When FrNdHgPoTe2 (Cmcm) is calculated with r²SCAN+rVV10 (remark: 4f moments left out), the net magnetic moment is 0.00 μB per formula unit.

When Ti2RuBe (P4/mmm) is calculated with r²SCAN, the total spin moment is 0.00 μB/formula unit.

We ran LDA on tetragonal Al2Co3Ni (P4/mmm) (remark: another spin order may be lower) and found that its net moment is 2.17 μB/formula unit.

We ran PBEsol on tetragonal HfMnPd6 (P4/mmm) (remark: another spin order may be lower) and found that its magnetic moment is 4.10 μB per formula unit.

When K2LaBiTe4 (P2/m) is calculated with HSE06+D3, the net moment m per formula unit is 0.00 μB.

We ran r²SCAN on rhombohedral H3Rh3Sc (R3m) (remark: the magnetic order is undecided) and found that its total spin moment is 0.41 μB per formula unit.

When tetragonal Nb4O5 (I4/m) is calculated with r²SCAN0, the magnetic moment per formula unit is 0.00 μB.

We ran r²SCAN+U+rVV10 on trigonal Cl9Cs3Mo2 (P-3m1) and found that its net moment is 0.00 μB/formula unit.

We ran PBE on cubic Ba3Co4Sn4 (I-43m) and found that its total spin moment is 0.04 μB/formula unit.

When orthorhombic MnSi5Th2 (Amm2) is calculated with r²SCAN, the magnetic moment per formula unit is 0.00 μB.

We ran PBEsol+SOC on rhombohedral CrHf3N4 (R-3m) (remark: another spin order may be lower) and found that its total spin moment is 1.84 μB per formula unit.

We ran r²SCAN on YHfN2 (P4/mmm) and found that its magnetic moment per formula unit is 0.00 μB.

We ran PBEsol on double perovskite CoLa2MnO6 (P21/c) and found that its net moment per formula unit is 5.99 μB.

When hexagonal Ga2Gd (P6/mmm) is calculated with HSE06 (remark: other calculations of this phase find no net moment), the total spin moment per formula unit is 7.26 μB.

When triclinic Au2Ni5Rh4 (P-1) is calculated with HISS (remark: another spin order may be lower), the total magnetic moment per formula unit is 9.38 μB.

When monoclinic Br2Cl3GeY (P21/m) is calculated with r²SCAN+D4, the net moment m per formula unit is 0.00 μB.

When orthorhombic BeSc (Cmcm) is calculated with r²SCAN, the net magnetic moment is 0.37 μB/formula unit.

We ran PBE on Li2PbO3 (C2/c) and found that its total magnetic moment is 0.00 μB/formula unit.

When Rb4MnCo3F12 (Cmmm) is calculated with PBE+U (remark: another spin order may be lower), the magnetic moment is 2.0 μB/formula unit.

When rhombohedral S3Se3VZr2 (R3) is calculated with r²SCAN+D3(BJ) (remark: another spin order may be lower), the net moment per formula unit is 1.05 μB.

When Er2SnS5 (Imm2) is calculated with r²SCAN (remark: 4f moments left out), the net moment per formula unit is 0.00 μB.

When rhombohedral Co3ZnZr2 (R-3m) is calculated with r²SCAN, the net moment per formula unit is 3.76 μB.

We ran r²SCAN on monoclinic O5Y2Zn2 (C2/c) and found that its total spin moment per formula unit is 0.00 μB.

We ran PBEsol on Co2PtNi8 (C2/m) and found that its magnetic moment per formula unit is 8.77 μB.

We ran rev-vdW-DF2 on hexagonal MoS2Se2V (P-6m2) and found that its net magnetic moment is 0.82 μB/formula unit.

When AcSeS (Pnma) is calculated with r²SCAN, the total spin moment is 0.00 μB per formula unit.

We ran r²SCAN+U on CaNiO2 (Fd-3m) and found that its total magnetic moment is 2.0 μB per formula unit.

We ran r²SCAN+rVV10 on CoPt3Ni4 (C2/m) and found that its total magnetic moment is 6.06 μB/formula unit.

When orthorhombic BaO9Ti4 (Pmmn) is calculated with HSE06, the magnetic moment per formula unit is 0.00 μB.

When NaCo3O6 (Cm) is calculated with r²SCAN+U, the total magnetic moment per formula unit is 0.00 μB.

We ran HSE06 on orthorhombic BaLa2O4 (Cmce) and found that its magnetic moment per formula unit is 0.00 μB.

We ran r²SCAN on rhombohedral CrKTe2 (R-3m) and found that its total spin moment is 3.0 μB/formula unit.